Calculated properties

La₃Zn₄Ga₂ (space group C2/m, No. 12) | r2SCAN meta-GGA | energy above the ground-state hull: 28 meV/atom | cohesive energy E_c: 3.12 eV/atom | D(E_F): 0.59 per eV per atom | Sommerfeld parameter γ from the bare DOS at E_F: 12.42 mJ/(mol K²) | ρ: 6.48 g/cm³
Y₄RhPd₂ (space group R3̄m, No. 166) | r2SCAN meta-GGA | energy above the ground-state hull: 70 meV/atom | cohesive energy E_c: 5.05 eV/atom | D(E_F): 0.53 per eV per atom | Sommerfeld parameter γ from the bare DOS at E_F: 8.82 mJ/(mol K²) | ρ: 6.74 g/cm³